DFT results

Compound  Space group  System  Theory  Remark  Result
Ba₂Pt₄Sn₃As  P-4m2  -  DFT (r2SCAN)  -  number of 5p electrons per barium atom in filled states 6.0; barium 5p band centre (filled states only, Fermi level at zero) -13.45 eV; number of 5d electrons per platinum atom in filled states 9.1; platinum 5d band centre (filled states only, Fermi level at zero) -3.30 eV; number of 5s electrons per tin atom in filled states 1.6; tin 5s band centre (filled states only, Fermi level at zero) -7.61 eV
Sr₂OsH₆  Fm-3m  neutral interstitial Os (Osᵢ), 72-atom host supercell, chemical potentials taken from the elemental phases  DFT-LDA  doubtful: it includes the strain energy of another functional's geometry  energy of formation 3.96 eV